Computed values

| Crystal | Space group | System | Theory | Remark | Result |
|---|---|---|---|---|---|
| CdSnGeAsP | P1 | holes in the valence band | HSE06 + SOC | - | thermopower S with 1e+18 carriers/cm³ at 900 K -45 μV K⁻¹; thermopower S with 1e+19 carriers/cm³ at 900 K -20 μV K⁻¹; thermopower S with 1e+20 carriers/cm³ at 900 K 137 μV K⁻¹; thermopower S with 1e+21 carriers/cm³ at 900 K 84 μV K⁻¹ |
| Ba2Ca2P2O | I4/mmm | holes in the valence band | HSE06 + SOC | - | thermopower S with 1e+18 carriers/cm³ at 900 K 608 μV K⁻¹; thermopower S with 1e+19 carriers/cm³ at 900 K 418 μV K⁻¹; thermopower S with 1e+20 carriers/cm³ at 900 K 235 μV K⁻¹; thermopower S with 1e+21 carriers/cm³ at 900 K 115 μV K⁻¹ |
| CuMg2GaSe4 | I-42m | negative charge carriers (e⁻) | HSE06 + SOC | - | thermopower S with 1e+18 carriers/cm³ at 900 K -420 μV K⁻¹; thermopower S with 1e+19 carriers/cm³ at 900 K -231 μV K⁻¹; thermopower S with 1e+20 carriers/cm³ at 900 K -96 μV K⁻¹ |
| AsTeSe3 | P2_1/m | holes in the valence band | r²SCAN + SOC | The undoped crystal's own electrons and holes change the coefficient by 10 μV/K or more up to 10²¹ per cm³ at 300 K, up to 10²¹ at 600 K and up to 10²¹ at 900 K, and the second set's often at heavier doping and lower temperature too. Those values, of which some even have their sign reversed, hang on the overlap, and on giving electrons and holes the same relaxation time. r2SCAN can close a real gap. HSE06 gives these bands no gap | thermopower S with 1e+18 carriers/cm³ at 900 K 2 μV K⁻¹; thermopower S with 1e+19 carriers/cm³ at 900 K 2 μV K⁻¹; thermopower S with 1e+20 carriers/cm³ at 900 K 2 μV K⁻¹; thermopower S with 1e+21 carriers/cm³ at 900 K -1 μV K⁻¹ |
| CsCuF4 | I4/mcm | electrons | r²SCAN + SOC | The electrons are so heavy that they may hop rather than move in bands, which the calculation assumes | thermopower S with 1e+18 carriers/cm³ at 900 K -829 μV K⁻¹; thermopower S with 1e+19 carriers/cm³ at 900 K -630 μV K⁻¹; thermopower S with 1e+20 carriers/cm³ at 900 K -432 μV K⁻¹; thermopower S with 1e+21 carriers/cm³ at 900 K -229 μV K⁻¹ |
| In5S5Br | Pmn2_1 | negative charge carriers (e⁻) | r²SCAN + SOC | - | thermopower S with 1e+18 carriers/cm³ at 900 K -646 μV K⁻¹; thermopower S with 1e+19 carriers/cm³ at 900 K -449 μV K⁻¹; thermopower S with 1e+20 carriers/cm³ at 900 K -253 μV K⁻¹; thermopower S with 1e+21 carriers/cm³ at 900 K -84 μV K⁻¹ |
| scheelite-type AgTcO4 | I41/a | holes | r²SCAN + SOC | - | thermopower S with 1e+18 carriers/cm³ at 900 K 849 μV K⁻¹; thermopower S with 1e+19 carriers/cm³ at 900 K 660 μV K⁻¹; thermopower S with 1e+20 carriers/cm³ at 900 K 462 μV K⁻¹; thermopower S with 1e+21 carriers/cm³ at 900 K 263 μV K⁻¹ |
| TaSeO5 | P1 | holes in the valence band | r²SCAN + SOC | The holes are so heavy that they may hop rather than move in bands, which the calculation assumes | thermopower S with 1e+18 carriers/cm³ at 900 K 798 μV K⁻¹; thermopower S with 1e+19 carriers/cm³ at 900 K 600 μV K⁻¹; thermopower S with 1e+20 carriers/cm³ at 900 K 401 μV K⁻¹; thermopower S with 1e+21 carriers/cm³ at 900 K 199 μV K⁻¹ |
| Ba3(AsO4)2 | R-3m | negative charge carriers (e⁻) | r²SCAN + SOC | - | thermopower S with 1e+18 carriers/cm³ at 900 K -530 μV K⁻¹; thermopower S with 1e+19 carriers/cm³ at 900 K -334 μV K⁻¹; thermopower S with 1e+20 carriers/cm³ at 900 K -153 μV K⁻¹ |
| Ba3ZrTi2O9 | P-3m1 | holes in the valence band | r²SCAN + SOC | - | thermopower S with 1e+18 carriers/cm³ at 900 K 850 μV K⁻¹; thermopower S with 1e+19 carriers/cm³ at 900 K 652 μV K⁻¹; thermopower S with 1e+20 carriers/cm³ at 900 K 454 μV K⁻¹; thermopower S with 1e+21 carriers/cm³ at 900 K 256 μV K⁻¹ |
| Ca3P3N7 | P2/c | negative charge carriers (e⁻) | r²SCAN + SOC | - | thermopower S with 1e+18 carriers/cm³ at 900 K -742 μV K⁻¹; thermopower S with 1e+19 carriers/cm³ at 900 K -543 μV K⁻¹; thermopower S with 1e+20 carriers/cm³ at 900 K -348 μV K⁻¹; thermopower S with 1e+21 carriers/cm³ at 900 K -163 μV K⁻¹ |
| Li2CdSn | F-43m | holes | r²SCAN + SOC | The undoped crystal's own electrons and holes change the coefficient by 10 μV/K or more up to 10²⁰ per cm³ at 300 K, up to 10²⁰ at 600 K and up to 10²⁰ at 900 K, and the second set's often at heavier doping and lower temperature too. Those values hang on the overlap, and on giving electrons and holes the same relaxation time. r2SCAN can close a real gap. HSE06 gives these bands no gap | thermopower S with 1e+18 carriers/cm³ at 900 K 27 μV K⁻¹; thermopower S with 1e+19 carriers/cm³ at 900 K 30 μV K⁻¹; thermopower S with 1e+20 carriers/cm³ at 900 K 58 μV K⁻¹; thermopower S with 1e+21 carriers/cm³ at 900 K 54 μV K⁻¹ |
| Sr2Sb | I4/mmm | electrons | r²SCAN + SOC | The undoped crystal's own electrons and holes change the coefficient by 10 μV/K or more up to 10²⁰ per cm³ at 300 K, up to 10²¹ at 600 K and up to 10²¹ at 900 K, and the second set's often at heavier doping and lower temperature too. Those values, of which some even have their sign reversed, hang on the overlap, and on giving electrons and holes the same relaxation time. r2SCAN can close a real gap | thermopower S with 1e+18 carriers/cm³ at 900 K -12 μV K⁻¹; thermopower S with 1e+19 carriers/cm³ at 900 K -12 μV K⁻¹; thermopower S with 1e+20 carriers/cm³ at 900 K -16 μV K⁻¹; thermopower S with 1e+21 carriers/cm³ at 900 K -48 μV K⁻¹ |
| 4H-SiC | P63mc | electrons | HSE06 + SOC | - | thermopower S with 1e+18 carriers/cm³ at 900 K -648 μV K⁻¹; thermopower S with 1e+19 carriers/cm³ at 900 K -451 μV K⁻¹; thermopower S with 1e+20 carriers/cm³ at 900 K -264 μV K⁻¹; thermopower S with 1e+21 carriers/cm³ at 900 K -116 μV K⁻¹ |
| BaGeTeO6 | P-31c | holes in the valence band | HSE06 + SOC | - | thermopower S with 1e+18 carriers/cm³ at 900 K 869 μV K⁻¹; thermopower S with 1e+19 carriers/cm³ at 900 K 671 μV K⁻¹; thermopower S with 1e+20 carriers/cm³ at 900 K 473 μV K⁻¹; thermopower S with 1e+21 carriers/cm³ at 900 K 275 μV K⁻¹ |
| BeCdSn2P4 | I-4 | electrons | HSE06 + SOC | - | thermopower S with 1e+18 carriers/cm³ at 900 K -603 μV K⁻¹; thermopower S with 1e+19 carriers/cm³ at 900 K -407 μV K⁻¹; thermopower S with 1e+20 carriers/cm³ at 900 K -231 μV K⁻¹; thermopower S with 1e+21 carriers/cm³ at 900 K -131 μV K⁻¹ |
| Sr3Ta2O8 | R-3m | negative charge carriers (e⁻) | HSE06 + SOC | - | thermopower S with 1e+18 carriers/cm³ at 900 K -529 μV K⁻¹; thermopower S with 1e+19 carriers/cm³ at 900 K -332 μV K⁻¹; thermopower S with 1e+20 carriers/cm³ at 900 K -151 μV K⁻¹ |
| BaReH9 | P6_3/mmc | holes in the valence band | HSE06 + SOC | - | thermopower S with 1e+18 carriers/cm³ at 900 K 654 μV K⁻¹; thermopower S with 1e+19 carriers/cm³ at 900 K 457 μV K⁻¹; thermopower S with 1e+20 carriers/cm³ at 900 K 271 μV K⁻¹; thermopower S with 1e+21 carriers/cm³ at 900 K 128 μV K⁻¹ |
| Bi4GeTe7 | P-3m1 | negative charge carriers (e⁻) | HSE06 + SOC | - | thermopower S with 1e+20 carriers/cm³ at 900 K -115 μV K⁻¹ |
| ZnBe2Se3 | Cc | negative charge carriers (e⁻) | HSE06 + SOC | - | thermopower S with 1e+18 carriers/cm³ at 900 K -606 μV K⁻¹; thermopower S with 1e+19 carriers/cm³ at 900 K -410 μV K⁻¹; thermopower S with 1e+20 carriers/cm³ at 900 K -225 μV K⁻¹; thermopower S with 1e+21 carriers/cm³ at 900 K -80 μV K⁻¹ |
| Ga4Se3S | P6_3mc | holes in the valence band | r²SCAN + SOC | - | thermopower S with 1e+18 carriers/cm³ at 900 K 595 μV K⁻¹; thermopower S with 1e+19 carriers/cm³ at 900 K 397 μV K⁻¹; thermopower S with 1e+20 carriers/cm³ at 900 K 200 μV K⁻¹ |
| MgGeSe2 | P-3m1 | holes in the valence band | HSE06 + SOC | - | thermopower S with 1e+18 carriers/cm³ at 900 K 690 μV K⁻¹; thermopower S with 1e+19 carriers/cm³ at 900 K 493 μV K⁻¹; thermopower S with 1e+20 carriers/cm³ at 900 K 295 μV K⁻¹; thermopower S with 1e+21 carriers/cm³ at 900 K 111 μV K⁻¹ |
| YInO3 | R-3c | holes | HSE06 + SOC | - | thermopower S with 1e+18 carriers/cm³ at 900 K 819 μV K⁻¹; thermopower S with 1e+19 carriers/cm³ at 900 K 620 μV K⁻¹; thermopower S with 1e+20 carriers/cm³ at 900 K 422 μV K⁻¹; thermopower S with 1e+21 carriers/cm³ at 900 K 224 μV K⁻¹ |
| Li4GeO4 | Cmcm | electrons | HSE06 + SOC | - | thermopower S with 1e+18 carriers/cm³ at 900 K -565 μV K⁻¹; thermopower S with 1e+19 carriers/cm³ at 900 K -368 μV K⁻¹; thermopower S with 1e+20 carriers/cm³ at 900 K -182 μV K⁻¹ |
| HgCd5O6 | C2/m | negative charge carriers (e⁻) | r²SCAN + SOC | The undoped crystal's own electrons and holes change the coefficient by 10 μV/K or more up to 10²⁰ per cm³ at 300 K, up to 10²⁰ at 600 K and up to 10²⁰ at 900 K, and the second set's often at heavier doping and lower temperature too. Those values, of which some even have their sign reversed, hang on the overlap, and on giving electrons and holes the same relaxation time. r2SCAN can close a real gap | thermopower S with 1e+18 carriers/cm³ at 900 K -1 μV K⁻¹; thermopower S with 1e+19 carriers/cm³ at 900 K -2 μV K⁻¹; thermopower S with 1e+20 carriers/cm³ at 900 K -17 μV K⁻¹ |
| MgCdZn2S4 | I-42m | negative charge carriers (e⁻) | r²SCAN + SOC | - | thermopower S with 1e+18 carriers/cm³ at 900 K -444 μV K⁻¹; thermopower S with 1e+19 carriers/cm³ at 900 K -251 μV K⁻¹; thermopower S with 1e+20 carriers/cm³ at 900 K -95 μV K⁻¹ |
| Pb3ZrTi2O9 | Cm | negative charge carriers (e⁻) | HSE06 + SOC | - | thermopower S with 1e+18 carriers/cm³ at 900 K -726 μV K⁻¹; thermopower S with 1e+19 carriers/cm³ at 900 K -528 μV K⁻¹; thermopower S with 1e+20 carriers/cm³ at 900 K -331 μV K⁻¹ |
| AgPtAsS2 | Cmc2_1 | negative charge carriers (e⁻) | r²SCAN + SOC | The undoped crystal's own electrons and holes change the coefficient by 10 μV/K or more up to 10¹⁸ per cm³ at 300 K, up to 10¹⁹ at 600 K and up to 10²⁰ at 900 K, and the second set's often at heavier doping and lower temperature too. Those values hang on the gap, and on giving electrons and holes the same relaxation time. r2SCAN usually makes a gap too narrow. HSE06 gives these bands a gap of 0.69 eV | thermopower S with 1e+18 carriers/cm³ at 900 K -103 μV K⁻¹; thermopower S with 1e+19 carriers/cm³ at 900 K -138 μV K⁻¹; thermopower S with 1e+20 carriers/cm³ at 900 K -245 μV K⁻¹; thermopower S with 1e+21 carriers/cm³ at 900 K -132 μV K⁻¹ |
| ZrSn2Se4 | Pbam | negative charge carriers (e⁻) | HSE06 + SOC | - | thermopower S with 1e+18 carriers/cm³ at 900 K -510 μV K⁻¹; thermopower S with 1e+19 carriers/cm³ at 900 K -497 μV K⁻¹; thermopower S with 1e+20 carriers/cm³ at 900 K -301 μV K⁻¹; thermopower S with 1e+21 carriers/cm³ at 900 K -104 μV K⁻¹ |
| MgSnTe2 | R-3m | holes in the valence band | HSE06 + SOC | - | thermopower S with 1e+18 carriers/cm³ at 900 K -109 μV K⁻¹; thermopower S with 1e+19 carriers/cm³ at 900 K -88 μV K⁻¹; thermopower S with 1e+20 carriers/cm³ at 900 K 72 μV K⁻¹ |
| Na2SnTeO6 | P2_1/c | holes in the valence band | HSE06 + SOC | - | thermopower S with 1e+18 carriers/cm³ at 900 K 867 μV K⁻¹; thermopower S with 1e+19 carriers/cm³ at 900 K 669 μV K⁻¹; thermopower S with 1e+20 carriers/cm³ at 900 K 470 μV K⁻¹; thermopower S with 1e+21 carriers/cm³ at 900 K 272 μV K⁻¹ |
| SnGeSi2 | I-42d | negative charge carriers (e⁻) | r²SCAN + SOC | The undoped crystal's own electrons and holes change the coefficient by 10 μV/K or more up to 10¹⁹ per cm³ at 900 K, and the second set's often at heavier doping and lower temperature too. Those values hang on the gap, and on giving electrons and holes the same relaxation time. r2SCAN usually makes a gap too narrow. HSE06 gives these bands a gap of 0.97 eV | thermopower S with 1e+18 carriers/cm³ at 900 K -278 μV K⁻¹; thermopower S with 1e+19 carriers/cm³ at 900 K -460 μV K⁻¹; thermopower S with 1e+20 carriers/cm³ at 900 K -286 μV K⁻¹; thermopower S with 1e+21 carriers/cm³ at 900 K -135 μV K⁻¹ |